| formula | space group | functional | remark | result |
|---|---|---|---|---|
| Cr3Ru | Cmcm | DFT-PBEsol | doubtful | conventional cell volume (16 atoms) 190.3 Å³ |
| Zr3Pb | P63/mmc | DFT (LDA) | - | conventional cell volume (Z = 2) 172.4 Å³ |